With DFT-r2SCAN, we obtain for Ca2ZnSnO5 [Cmc21] (at 300 K) a lattice thermal conductivity of 4.1 W/(m K), an isotopically pure lattice thermal conductivity of 4.1 W/(m K), a lattice thermal conductivity in 100 nm grains of 3.3 W/(m K), a lattice thermal diffusivity of 1.5 mm²/s, an isochoric heat capacity of 2.63 MJ/(m³ K) and a heat capacity weighted anharmonic linewidth percent of frequency of 2.6.
With r2SCAN+rVV10, we obtain for nickel platinum sulfide (Ni₂PtS₆) [C2/m] (600 K) a lattice thermal conductivity of 23 W/(m K), an isotopically pure lattice thermal conductivity of 23 W/(m K), a lattice thermal conductivity in 100 nm grains of 13 W/(m K), a lattice thermal diffusivity of 10 mm²/s, an isochoric heat capacity of 2.22 MJ/(m³ K) and a heat capacity weighted anharmonic linewidth percent of frequency of 0.74.